Formula, Symmetry, System, Method, Remark, Hole effective mass (harmonic mean over directions) [m0]
CsCdCO3F, P-6m2, -, BLYP, doubtful, 5.381
C₉H₉ClO₃, "P2₁, monoclinic", at 1.5 gigapascals, DFT (r2SCAN), -, 2.095